According to r2SCAN, Sr$_8$Mg$_2$Zn (C2/m) has a main component V$_{zz}$ of the EFG tensor at Mg of -0.35 ×10²¹ V/m², an asymmetry parameter of the electric field gradient at Mg of 0.77, an unsigned quadrupole coupling constant (QCC) of Mg of 1.67 MHz, a highest NQR transition frequency for Mg of 0.459 MHz, a main component V$_{zz}$ of the EFG tensor at Zn of 2.27 ×10²¹ V/m² and an asymmetry parameter of the electric field gradient at Zn of 0.96. At the G0W0+BSE level, δ-LiAlO$_2$ shows a binding energy of the first direct exciton of 0.733 eV, a photon energy of the first optically allowed exciton resonance of 8.925 eV and a n at 589 nm including e–h interaction of 1.717. Experiment gives LiAlO2 (orthorhombic, Pna21) a refractive index of 1.615 (at 589 nm, greatest principal value). According to r2SCAN+rVV10, Sn3As2Te6 (R-3m) has a cell volume per atom of 29.9 Å³ per atom. According to r2SCAN, Zr$_3$Mn$_2$Au (P4/mmm) has a main component V$_{zz}$ of the EFG tensor at Mn of -0.71 ×10²¹ V/m², an asymmetry parameter of the electric field gradient at Mn of 0.00, an unsigned quadrupole coupling constant (QCC) of Mn of 5.66 MHz and a highest NQR transition frequency for Mn of 1.70 MHz. According to r2SCAN, a (100)-oriented surface of LaLu(BO$_3$)$_2$ (P$\bar{1}$) has a surface ionisation energy of 6.12 eV. According to PBEsol, ordered Hf$_{1.5}$Ti$_{2.5}$In (C2) has a formation energy from the elements of -0.08 eV/atom. At the r2SCAN+U level, ZnNi$_2$O$_4$ (I4$_1$/a) (temperature: 600 K) shows a lattice thermal conductivity along the a axis of 9.2 W m⁻¹ K⁻¹, a lattice thermal conductivity κ$_l$ in the b direction of 9.2 W m⁻¹ K⁻¹ and a LTC along the c-axis of 10 W m⁻¹ K⁻¹. According to r2SCAN, Ba$_3$CuAu$_3$ (Imm2) has an interband ε$_2$ at 3 eV of 5.4 and an interband ε$_2$ at 5 eV of 4.5.